{"compound": "Ba4O3", "space_group": "P-43m, no. 215", "method": "r2SCAN+rVV10", "Ba 5p orbital occupancy per atom": 5.8, "mean energy of the filled barium 5p states measured from the valence band edge [eV]": -13.67, "O 2p orbital occupancy per atom": 5.3, "mean energy of the filled oxygen 2p states measured from the valence band edge [eV]": -3.53}
{"compound": "NaAgCu2F8", "space_group": "I-4", "method": "HSE06", "calculated direct band gap [eV]": 1.16, "calculated E_g (with SOC) [eV]": 1.16}
{"compound": "As4S4", "space_group": "C2/c, no. 15", "method": "r2SCAN+rVV10", "mean net atomic charge of As from Bader analysis [e]": 0.57, "mean net atomic charge of S from Bader analysis [e]": -0.57}
{"compound": "LiInMo3O8", "space_group": "P3m1", "system": "Re on Mo's site", "method": "r2SCAN with HSE06 band edges", "remark": "further charges may be stable", "N_unpaired (q = +1)": 0.00, "N_unpaired (q = 0)": 1}
{"compound": "MnAg2GeTe4", "space_group": "I-42m, no. 121", "method": "r2SCAN+rVV10", "compression modulus [GPa]": 46}
{"compound": "Ca8SrAs6", "space_group": "R-3, no. 148", "system": "O on the As site", "method": "HSE06", "charge-state transition level (0/+) referenced to the VBM [eV]": 1.54, "charge-state transition level (0/+) under the CBM [eV]": 0.51, "charge-state transition level (-/0) referenced to the VBM [eV]": 1.95, "charge-state transition level (-/0) under the CBM [eV]": 0.09}
{"compound": "CaBi6O20As4", "space_group": "P-1, no. 2", "method": "r2SCAN", "m*_h (14° off [101]) [mₑ]": 3.9, "m*_h (11° off [110]) [mₑ]": 7.4, "m*_h (10° off [1−1−1]) [mₑ]": 13}
{"compound": "NaYBaTe3", "space_group": "Cmcm, no. 63", "method": "AM05", "remark": "doubtful: it includes the strain energy of another functional's geometry", "ΔH_f [eV per atom]": -1.34}
{"compound": "Ta2Zn3O8", "space_group": "C2/c, no. 15", "method": "r2SCAN", "lattice contribution to the thermal conductivity at 300 K, maximized over direction (Boltzmann equation, r2SCAN functional) [W/(m K)]": 6.42}
{"compound": "CdCu5Br12", "space_group": "C2/m, no. 12", "method": "r2SCAN+U+rVV10", "net magnetic moment μ [μ_B/atom]": 0.00}
{"compound": "Zn3Zr3N", "space_group": "Fd-3m, no. 227", "method": "r2SCAN", "compression modulus [GPa]": 139}
{"compound": "Mo5Ge2As2", "space_group": "C2/m, no. 12", "method": "PBEsol", "ΔH_f [eV per atom]": -0.26}
{"compound": "larnite (Ca2SiO4)", "system": "self-trapped electron polaron", "method": "r2SCAN", "trapping energy [eV]": 0.65, "trap level below the conduction band edge [eV]": 2.89, "lattice distortion energy [eV]": 2.24, "hopping barrier [eV]": 0.65}
{"compound": "BiYNa2Te4", "space_group": "P2/m, no. 10", "system": "Sn on the Bi site, 1-in-4 replacement", "method": "optB88-vdW", "remark": "doubtful: it includes the strain energy of another functional's geometry", "substitutional energy [eV]": 0.30}
{"compound": "Bi2Ag2Ba", "space_group": "I4/mmm, no. 139", "method": "r2SCAN+rVV10", "ε″ (interband, 3 eV)": 12, "ε″ (interband, 5 eV)": 6.8}
{"compound": "NiCsBr3", "space_group": "P63/mmc, no. 194", "method": "GAM", "largest local spin magnetic moment μ_spin [μ_B]": 1.328}
{"compound": "Au2Sc4O", "space_group": "I4/mmm, no. 139", "method": "r2SCAN", "ΔH_f [eV per atom]": -1.43}
{"compound": "V5S4", "space_group": "I4/m, no. 87", "system": "(100) biaxial strain, ε = +2.4%", "method": "TASK", "N(E) within ~0.2 eV of E_F [states/eV per atom]": 0.605}
{"compound": "Mo2AmCsO8", "space_group": "Pccm, no. 49", "method": "r2SCAN", "magnitude of the Am spin magnetic moment with spin-orbit coupling [μ_B]": 5.24}
{"compound": "wolframite-type TaScO4", "space_group": "P2/c, no. 13", "system": "+1.5% biaxial strain in (010), no Poisson relaxation", "method": "PBEsol", "total energy per atom referenced to zero strain [meV per atom]": 7.086, "mean biaxial stress (tension positive) [GPa]": 6.369}
{"compound": "InPt2Ge", "space_group": "Pmmn, no. 59", "method": "r2SCAN", "mean net atomic charge of Pt from Bader analysis [e]": -0.77, "mean net atomic charge of In from Bader analysis [e]": 0.85, "mean net atomic charge of Ge from Bader analysis [e]": 0.69}
{"compound": "AgCuY", "space_group": "C2/m, no. 12", "method": "MACE-MPA-0 (machine-learned potential)", "lowest optical phonon frequency at Γ (imaginary shown as negative) [cm^-1]": 80.58}
{"compound": "AgYF4", "space_group": "Cmmm, no. 65", "method": "r2SCAN shifted to the HSE06 gap", "refractive index n along [100] at λ = 589 nm": 1.53, "refractive index along the b axis at 589 nm": 1.48, "refractive index for 589 nm light polarised parallel to the c-axis": 1.52}
{"compound": "InRhBaGe", "space_group": "P4/nmm, no. 129", "method": "r2SCAN", "hyperbolic window width [eV]": 0.27, "average interband contribution to Im(ε) in the 800–2500 nm range": 26}